DFT results

formula & symmetry & theory & result \\
\hline
AlN & F-43m & PET-OMAD-S (machine-learned potential) & volume of the conventional unit cell (Z = 4) 83.96 Å³ \\
B2 LuAu & Pm-3m & PET-MAD-S 1.6 (machine-learned potential) & volume of the conventional unit cell (Z = 1) 42.63 Å³ \\
AuCu2VSe4 & P-42m & r2SCAN & volume of the conventional unit cell 187.0 Å³; number of atoms in the cell 8; volume per atom 23.38 Å³ \\
GeHfCSn & R3m & PBEsol & volume of the conventional unit cell (hexagonal axes) 232.3 Å³; number of atoms in the cell 12; volume per atom 19.36 Å³ \\
In3Te & Pmmn & r2SCAN+rVV10 & volume of the conventional unit cell (Z = 2) 225.5 Å³; volume per atom 28.19 Å³ \\
monoclinic Rb2N2Cl & C2/m, #12 & vdW-DF3-opt2 & volume of the conventional unit cell 264.7 Å³; number of formula units Z 2 \\
MoOS & F-43m & SevenNet-0 (machine-learned potential) & volume of the conventional unit cell 160.0 Å³; number of formula units Z 4 \\
TaWC2 & P-6m2 & PBE & volume of the conventional unit cell 50.75 Å³; number of atoms in the cell 4 \\